formula & symmetry & method & directionally averaged Drude plasma energy [eV] \\
\hline
LuRhC$_2$ & Amm2, No. 38 & r²SCAN+rVV10, from the Fermi surface & 2.94 \\
TiS & P63/mmc & r²SCAN+rVV10, from the Fermi surface & 3.36 \\
KZrSe2 & P63/mmc & r²SCAN, from the Fermi surface & 3.43 \\
Y$_3$Ni$_2$ & C2/m, No. 12 & r²SCAN, from the Fermi surface & 2.77 \\
Y$_2$Tl & P6$_3$/mmc, No. 194 & r²SCAN+rVV10, from the Fermi surface & 2.43 \\
CsGa$_2$SnGe$_3$Te$_2$ & Amm2, No. 38 & r²SCAN, from the Fermi surface & 2.19 \\
Fe$_8$C & I4/mmm, No. 139 & r²SCAN, from the Fermi surface & 4.36 \\
LiSc$_3$O$_4$ & Pm$\bar{3}$m, No. 221 & r²SCAN, from the Fermi surface & 5.62 \\
AcIrB & Cmce, No. 64 & r²SCAN, from the Fermi surface & 2.12 \\
Zr$_5$FeSn$_2$ & I4/mcm, No. 140 & r²SCAN+rVV10, from the Fermi surface & 2.59 \\
ScCuSn & P6$_3$mc, No. 186 & r²SCAN, from the Fermi surface & 1.98 \\
LuNiGeSi2 & Cmmm & r²SCAN, from the Fermi surface & 4.34 \\